First-principles data

| Crystal | Symmetry | Case | Theory | low-frequency dielectric constant |
|---|---|---|---|---|
| CaIn2PbBr6 | R3 | +3% uniaxial strain along [0001] | r2SCAN | 17 |
| AgZnGaS3 | Cm | - | r2SCAN | 9 |